Task: estimate the DFT (r2SCAN) result for FeCo4 (I4/m).
Answer: maximum local magnetic moment 2.91 Bohr magnetons, μ_0M_s 2.12 T, absolute spin polarisation at the Fermi level 62 % and energy gain of the FM state over the most stable alternative spin configuration 210 meV per magnetic atom
Experimentally, Fe0.2Co0.8 (alloy) has a saturation moment per atom of 1.95 μB.